Simulation summary

- HfTeSe in C2/m: rVV10 cell volume V 345.9 Å³, number of atoms in the cell 12, volume per atom 28.83 Å³
- hcp Cu in P63/mmc: DFT (LDA) conventional cell volume (2 atoms) 21.79 Å³, volume per atom 10.90 Å³
- Cu2CeGe2 in I4/mmm, no. 139: DFT-PBE unit cell volume 177.1 Å³, number of atoms in the cell 10, volume per atom 17.71 Å³
- titanium orthosilicate in Cmmm, no. 65: PBEsol+U cell volume (Z = 2) 110.4 Å³
- IrSrGe3 in Fmm2, no. 42: PET-OMAD-S (machine-learned potential) cell volume V (Z = 4) 397.3 Å³
- ZnPb2Sn2Te5 in R3m: SevenNet-0 (machine-learned potential) conventional cell volume (hexagonal axes, 30 atoms) 961.3 Å³, volume per atom 32.04 Å³
- MoAl5 in P-62m: DFT-PBEsol unit cell volume 91.83 Å³, number of formula units Z 1
- Zn7CdO8 in P3m1, no. 156: DFT-r2SCAN unit cell volume 198.3 Å³, number of atoms in the cell 16
- gadolinium pyrosilicate in C2/m, no. 12: rigid-ion Morse (force field) cell volume V 299.1 Å³, number of atoms in the cell 22
- Ni2CoFe in I4/mmm, no. 139: DFT-r2SCAN cell volume V 86.96 Å³, number of atoms in the cell 8
- Al2NiCo in P2/m, no. 10: MACE-MPA-0 (machine-learned potential) unit cell volume (4 atoms) 49.18 Å³, volume per atom 12.29 Å³
- Zn6TeS2Se3 in C2, no. 5: PET-OMAD-S+D3(BJ) (machine-learned potential) cell volume 513.4 Å³, number of formula units Z 2